Simulation summary

| Crystal | Space group | Case | Functional | Work of adhesion on sapphire(0001) (r2SCAN) [J/m2] | W_ad/W_coh on α-Al2O3(0001) (r2SCAN) | r2SCAN interface energy with α-Al2O3(0001) [J/m2] |
|---|---|---|---|---|---|---|
| TaMoC | Pnma | partner: sapphire(0001) | r2SCAN | 1.56 | 0.23 | 3.73 |